Computed values

r2SCAN with spin–orbit coupling gives Na₂PbO₂ (sodium plumbite) in Pbcn a r2SCAN-calculated gap including spin-orbit effects of 2.82 eV.